MACE-MPA-0 (machine-learned potential) predicts that LiPd7 (space group Fm-3m, No. 225) has a unit cell volume of 486.8 Å³ and a number of formula units Z of 4.

r2SCAN+rVV10 predicts that Bi2OS2 (space group P4/nmm, No. 129) has a cell volume V (Z = 2) of 217.2 Å³.

LDA predicts that B2 AgMg (space group Pm-3m, No. 221) has a unit cell volume of 33.90 Å³ and a number of atoms in the cell of 2.

r²SCAN gives AgAu2I4 (space group C2) a volume of the conventional unit cell (14 atoms) of 494.5 Å³.

r²SCAN predicts that NaCl-type zinc(II) sulfide has a unit-cell volume (8 atoms) of 129.7 Å³ and a volume per atom of 16.21 Å³.

PBEsol predicts that V4Ru3Co (space group P4/mmm) has a unit-cell volume of 101.6 Å³ and a number of atoms in the cell of 8.

MACE-MPA-0 (machine-learned potential) predicts that scandium tantalate (space group P21, No. 4) has a cell volume of 134.3 Å³ and a number of formula units Z of 2.

r2SCAN+D3(BJ)-ATM gives AlAu2Ti2Tl (space group P-4m2, No. 115) a unit cell volume of 118.5 Å³ and a number of formula units Z of 1.